Simulation summary

We ran DFT-r2SCAN on monoclinic IrPt₃Si₄ (space group #6) and found that its unit cell volume is 118.6 Å³ and its number of atoms in the cell is 8.
We ran DFT-PBE on orthorhombic Ba₂MnGe₃ (space group #70) and found that its volume of the conventional unit cell is 2692 Å³ and its number of atoms in the cell is 96.
When tetragonal tin(IV) bromide (SnBr₄) (space group #139) is calculated with PBE+D3(BJ), the unit cell volume is 317.7 Å³ and the number of atoms in the cell is 10.
We ran PET-OMat-S (machine-learned potential) on tetragonal Hf₂MoPb (space group #123) (remark: doubtful: it relaxed to a cell whose proportions differ from the given one's by over 8%) and found that its unit-cell volume (4 atoms) is 84.14 Å³.
When Pb3Si5 (space group R3m) is calculated with MACE-MPA-0 (machine-learned potential), the unit-cell volume (hexagonal axes, Z = 3) is 667.4 Å³.
We ran r²SCAN+rVV10 on orthorhombic FeSi₄O₄ (space group #65) and found that its volume of the conventional unit cell is 209.6 Å³ and its number of atoms in the cell is 18.
When rhombohedral BeW₂CN₂ (space group #160) is calculated with DFT-r2SCAN, the unit cell volume (hexagonal axes, 18 atoms) is 169.7 Å³.
We ran rigid-ion Morse (force field) on orthorhombic Ba₂ZrTiO₆ (space group #38) (remark: doubtful) and found that its cell volume V is 277.0 Å³, its number of formula units Z is 2 and its volume per atom is 13.85 Å³.
When monoclinic Ga₃AlO₆ (space group #8) is calculated with MACE-MPA-0 (machine-learned potential), the volume of the conventional unit cell is 213.2 Å³, the number of formula units Z is 2 and the volume per atom is 10.66 Å³.
When rhombohedral Cs₄B₆Bi₅Sb₆ (space group #146) is calculated with DFT-HSE06, the unit cell volume (hexagonal axes, Z = 6) is 4646 Å³.
When CaCu2GaAl (space group I-4m2) is calculated with PET-OMAD-S (machine-learned potential), the unit cell volume (10 atoms) is 172.3 Å³.
When CsCl-type CaHg is calculated with DFT-PBEsol, the cell volume is 51.42 Å³ and the number of atoms in the cell is 2.
When trigonal Ge₂SbAlTe₅ (space group #156) is calculated with DFT (LDA), the cell volume is 244.6 Å³ and the number of atoms in the cell is 9.
We ran DFT (LDA) on cubic Sr₂HgGe (space group #225) and found that its unit cell volume (16 atoms) is 436.3 Å³.
When Na6CdSn2 (space group C2/m) is calculated with DFT-PBEsol, the volume of the unit cell is 511.9 Å³ and the number of formula units Z is 2.
We ran DFT-HSE06 on tetragonal TiTaV₂Ge₂ (space group #99) and found that its volume of the conventional unit cell (6 atoms) is 89.53 Å³ and its volume per atom is 14.92 Å³.